Simulation summary

Q: What does PET-OMAD-S (machine-learned potential) give for rhombohedral Ba₂AsCl in R3̄m?
A: The lowest optical phonon at the zone centre (negative if imaginary) is 72.36 cm⁻¹.

Q: What does GGA-PBEsol give for spinel cadmium indium sulfide?
A: The lowest optical phonon at the zone centre (negative if imaginary) is 46.35 cm⁻¹, the mean lattice thermal conductivity at 300 K is 5.409 W/(m K) and the mean lattice thermal conductivity at 300 K with a single isotope of each element is 5.426 W/(m K).

Task: estimate the LDA result for rhombohedral zinc germanium nitride in R3m.
Answer: lowest optical phonon at the zone centre (negative if imaginary) 120.6 cm⁻¹

Task: estimate the PET-OMat-S (machine-learned potential) result for tetragonal Mo₂Al₃ in I4/mmm.
Answer: lowest optical phonon at the zone centre (negative if imaginary) 122.0 cm⁻¹

Q: What does PET-OMAD-S (machine-learned potential) give for cubic aluminum arsenide (+1.6% [001] uniaxial strain, lateral dimensions fixed)?
A: The lowest optical phonon at the zone centre (negative if imaginary) is 342.6 cm⁻¹.

Task: estimate the GGA-PBEsol result for cubic WRuGe₂ in Fm3̄m.
Answer: lowest optical phonon at the zone centre (negative if imaginary) 62.99 cm⁻¹

Q: What does GGA-PBEsol give for Ca2PdO3 in Immm?
A: The lowest optical phonon at the zone centre (negative if imaginary) is -189.0 cm⁻¹.

Q: What does SevenNet-0 (machine-learned potential) give for TiNbMoAl in F-43m?
A: The lowest optical phonon at the zone centre (negative if imaginary) is 91.21 cm⁻¹.

Task: estimate the PET-OMAD-S (machine-learned potential) result for orthorhombic Ag₃Hg₃Sn₂ in Pmm2.
Answer: lowest optical phonon at the zone centre (negative if imaginary) 22.01 cm⁻¹

Q: What does r²SCAN give for trigonal HfTi₂CN₂ in P3̄m1?
A: The lowest optical phonon at the zone centre (negative if imaginary) is 126.4 cm⁻¹.

Q: What does LDA give for Sn2GeSi in P-4m2?
A: The lowest optical phonon at the zone centre (negative if imaginary) is 62.05 cm⁻¹.

Q: What does PET-MAD-S 1.6 (machine-learned potential) give for fluorite-type cobalt disilicide in Fm3̄m (-1% strain applied along the [110] axis)?
A: The lowest optical phonon at the zone centre (negative if imaginary) is 298.1 cm⁻¹.

Q: What does PET-OMAD-S (machine-learned potential) give for rutile zinc fluoride in P4₂/mnm?
A: The lowest optical phonon at the zone centre (negative if imaginary) is -40.53 cm⁻¹.

Task: estimate the PET-OMAD-S (machine-learned potential) result for hexagonal TaAl₂ in P6/mmm.
Answer: lowest optical phonon at the zone centre (negative if imaginary) 84.99 cm⁻¹

Q: What does EAM (force field) give for rhombohedral AgCuAl₂ in R3m (remark: doubtful: it relaxed to a cell whose proportions differ from the given one's by over 8%)?
A: The lowest optical phonon at the zone centre (negative if imaginary) is 71.28 cm⁻¹.

Q: What does EAM (force field) give for tetragonal Ti₂CuAg in P4/mmm?
A: The lowest optical phonon at the zone centre (negative if imaginary) is 96.50 cm⁻¹.

Q: What does PET-MAD-S 1.6+D3(BJ) (machine-learned potential) give for monoclinic Y₆GaAlN₈ in C2/m?
A: The lowest optical phonon at the zone centre (negative if imaginary) is 11.49 cm⁻¹.

Q: What does GGA-PBE give for hexagonal cadmium sulfide?
A: The lowest optical phonon at the zone centre (negative if imaginary) is 44.58 cm⁻¹.

Task: estimate the GGA-PBEsol result for rhombohedral TiSiC₂ in R3m.
Answer: lowest optical phonon at the zone centre (negative if imaginary) 164.2 cm⁻¹, mean electronic relative permittivity 13.28 and long-wavelength refractive index (mean over directions) 3.644

Task: estimate the GGA-PBEsol result for hexagonal La2O2S in P-3m1.
Answer: lowest optical phonon at the zone centre (negative if imaginary) 105.5 cm⁻¹, mean lattice thermal conductivity at 300 K 11.41 W/(m K), lattice thermal conductivity across the c axis at 300 K 12.56 W/(m K), lattice thermal conductivity along the c axis at 300 K 9.122 W/(m K) and mean lattice thermal conductivity at 300 K with a single isotope of each element 11.43 W/(m K)
In experiments on it, the thermal conductivity is 0.05 W/(cm K) (hexagonal, single crystal).

Task: estimate the Stillinger-Weber (force field) result for tetragonal CdZnS₂ in P4̄m2 (biaxially strained by +1.2% in the (001) plane).
Answer: lowest optical phonon at the zone centre (negative if imaginary) 129.3 cm⁻¹

Q: What does SevenNet-l3i5 (machine-learned potential) give for hexagonal TiNb₂CN₂ in P6̄m2?
A: The lowest optical phonon at the zone centre (negative if imaginary) is 104.9 cm⁻¹.

Task: estimate the GGA-PBEsol result for Pt3Ni2 in P-3m1.
Answer: lowest optical phonon at the zone centre (negative if imaginary) 78.03 cm⁻¹

Task: estimate the GGA-PBEsol result for TaNbN in P4/nmm.
Answer: lowest optical phonon at the zone centre (negative if imaginary) 99.96 cm⁻¹, resistivity from phonons at 300 K (in the basal plane) 19.19 μΩ cm, resistivity from phonons at 300 K (along c) 79.15 μΩ cm, electron-phonon coupling constant λ 0.618 and electrons' mean free path at 300 K 3.982 nm